First-principles data

AlZnGd3S7 in P63 by r2SCAN meta-GGA => unit-cell volume 514.8 Å³, number of formula units Z 2, volume per atom 21.45 Å³
NbS3 in P21/m by r²SCAN+rVV10 => unit-cell volume 149.0 Å³, number of atoms in the cell 8
kiddcreekite (WSnCu6S8) by HSE06 hybrid DFT => unit-cell volume (64 atoms) 1294 Å³
Tl2MgY3 in P-3m1 by WC => unit-cell volume (6 atoms) 156.8 Å³
beta-brass (ZnCu) by PET-OMat-S (machine-learned potential) => unit-cell volume 25.92 Å³, number of atoms in the cell 2, volume per atom 12.96 Å³
CrAs2O7 in P21/c by r²SCAN+U => unit-cell volume 533.6 Å³, number of formula units Z 4
B20 OsSi by r2SCAN meta-GGA => unit-cell volume (8 atoms) 107.7 Å³
Lu2C3N6 in C2/m by WC => unit-cell volume (Z = 2) 261.2 Å³
CrLa2OI6 in P21/m by r²SCAN+U => unit-cell volume (Z = 2) 988.4 Å³
AlRu6Si in P4/mmm by r²SCAN+rVV10 => unit-cell volume (Z = 1) 107.2 Å³, volume per atom 13.40 Å³
rock-salt GaN in Fm-3m by PET-OMAD-S (machine-learned potential) => unit-cell volume 75.28 Å³, number of atoms in the cell 8
Ru2GeSi in P4/mmm by PET-OMat-S (machine-learned potential) => unit-cell volume 53.18 Å³, number of atoms in the cell 4
CoK3F6 in P21/c by r²SCAN+U => unit-cell volume 324.4 Å³, number of atoms in the cell 20, volume per atom 16.22 Å³
Pt3W2ReHf6 in Cmmm by HSE06 hybrid DFT => unit-cell volume (24 atoms) 432.3 Å³
Hg4Pb4S7Se in Cm by PET-OMat-S (machine-learned potential) => unit-cell volume 991.8 Å³, number of atoms in the cell 32
BeLi2SiS4 in I-4 by r2SCAN meta-GGA => unit-cell volume 284.8 Å³, number of atoms in the cell 16
Zn2AuNiGe2 in R3m by GGA-PBE => unit-cell volume (hexagonal axes, Z = 3) 312.8 Å³
Cs2HgSnPo4 in P4/nbm by r²SCAN+rVV10 => unit-cell volume 655.2 Å³, number of atoms in the cell 16
tetragonal Ru2Ge3 by vdW-DF-cx => unit-cell volume (Z = 4) 302.8 Å³
V2O3 in Cmc21 by r²SCAN+U => unit-cell volume (Z = 4) 321.0 Å³, volume per atom 16.05 Å³
NbTi2TaO8 in Pmmm by GGA-PBEsol (remark: doubtful) => unit-cell volume 132.6 Å³, number of formula units Z 1
Rh48W23Ti in Pm by r2SCAN meta-GGA => unit-cell volume (Z = 1) 1028 Å³, volume per atom 14.28 Å³
GaFePdHf in F-43m by r2SCAN meta-GGA (remark: not the ground state) => unit-cell volume 242.7 Å³, number of atoms in the cell 16
WS2 in P63/mmc by PET-OMAD-S+D3(BJ) (machine-learned potential) => unit-cell volume (6 atoms) 99.17 Å³
galena (PbS) in Fm-3m by GGA-PBEsol => unit-cell volume 205.5 Å³, number of atoms in the cell 8
Ru2CuAl3 in P4/mmm by WC => unit-cell volume 79.37 Å³, number of formula units Z 1
IrOTe in P3m1 by r²SCAN+rVV10 => unit-cell volume (3 atoms) 50.63 Å³
TaLiO2 in P63/mmc by DFT-LDA => unit-cell volume 73.38 Å³, number of formula units Z 2
Sc4Zr2C3S3 in C2/c by r2SCAN meta-GGA => unit-cell volume 737.8 Å³, number of formula units Z 4
UNa3Ge2Te6 in C2/m by r²SCAN+rVV10 => unit-cell volume 716.9 Å³, number of atoms in the cell 24
Sc2InN3 in I-4m2 by GGA-PBEsol => unit-cell volume (12 atoms) 175.6 Å³
RhHf in Cmcm by r²SCAN+rVV10 => unit-cell volume (Z = 4) 138.8 Å³